Calculated properties

At the DFT-PBE level, ZnTe (F-43m) shows a unit cell volume of 234.7 Å³ and a number of atoms in the cell of 8.

At the DFT-r2SCAN level, tetragonal Gd2Y2O4TeF2 (No. 139) shows a unit cell volume (Z = 2) of 357.1 Å³.

At the r²SCAN+rVV10 level, tetragonal intermetallic ScCoGa5 (No. 123) shows a unit cell volume (Z = 1) of 109.0 Å³.

According to DFT-PBEsol, CaLaGe3 (Fmmm) has a unit cell volume (Z = 8) of 997.6 Å³.

According to DFT-r2SCAN, cubic indium monotelluride (InTe) (No. 225) has a unit cell volume (Z = 4) of 241.6 Å³.

At the DFT-PBEsol level, monazite-type bismuth phosphate (No. 14) shows a unit cell volume (Z = 4) of 296.4 Å³.

According to PBE+D3(BJ), monoclinic VSn3S8 (vanadium tin sulfide) (No. 10) has a unit cell volume (12 atoms) of 252.9 Å³ and a volume per atom of 21.07 Å³.

According to r²SCAN+D3(BJ), TeSe3O8 (Pm) has a unit cell volume of 171.0 Å³ and a number of formula units Z of 1.

According to DFT-PBE, tetragonal NaMnAs (sodium manganese arsenide) (No. 129) has a unit cell volume (6 atoms) of 119.7 Å³.

At the DFT-PBE level, rhombohedral barium titanate shows a unit cell volume (hexagonal axes, 15 atoms) of 202.0 Å³.

At the DFT-r2SCAN level, V3N (P6322) shows a unit cell volume of 91.16 Å³ and a number of formula units Z of 2.

At the DFT-r2SCAN level, ferroelectric LiTaO3 (R3c) shows a unit cell volume (hexagonal axes, Z = 6) of 315.8 Å³ and a volume per atom of 10.53 Å³.

At the DFT-PBEsol level, tetragonal ordered W0.5Mo0.5Pt (No. 139) shows a unit cell volume of 119.9 Å³ and a number of atoms in the cell of 8.

According to DFT-r2SCAN, hexagonal lead germanate (Pb5Ge3O11) (No. 174) has a unit cell volume of 972.4 Å³ and a number of formula units Z of 3.

According to DFT-r2SCAN, Pd5Si2 (C2/c) has a unit cell volume (Z = 4) of 413.0 Å³.

At the PET-OMAD-S (machine-learned potential) level, Ca2GaSi3 (Pmm2) shows a unit cell volume (Z = 1) of 121.9 Å³.

According to HISS, monoclinic Rb2Zn2OS2 (No. 12) has a unit cell volume of 307.5 Å³, a number of formula units Z of 2 and a volume per atom of 21.96 Å³.

According to SevenNet-l3i5 (machine-learned potential), tetragonal Zr3SiO8 (No. 123) has a unit cell volume (12 atoms) of 126.1 Å³.

According to DFT-r2SCAN, rhombohedral Mg4Zn7O11 (magnesium zinc oxide) (No. 166) has a unit cell volume (hexagonal axes, 66 atoms) of 631.0 Å³.

According to DFT-r2SCAN, ZrN (P63/mmc) has a unit cell volume of 48.22 Å³ and a number of formula units Z of 2.

At the MACE-MPA-0 (machine-learned potential) level, monoclinic BaCa4Te5 (barium calcium telluride) (No. 12) shows a unit cell volume of 702.5 Å³, a number of formula units Z of 2 and a volume per atom of 35.13 Å³.

At the PET-OMat-S (machine-learned potential) level, La2MgTl (Fm-3m) shows a unit cell volume of 502.0 Å³, a number of atoms in the cell of 16 and a volume per atom of 31.37 Å³.

According to DFT-r2SCAN, tetragonal Li4RuH5 (lithium ruthenium hydride) (No. 87) has a unit cell volume of 158.2 Å³ and a number of atoms in the cell of 20.

According to DFT-PBEsol, orthorhombic ordered Sn0.25Si0.75 (No. 42) has a unit cell volume (16 atoms) of 392.1 Å³ and a volume per atom of 24.51 Å³.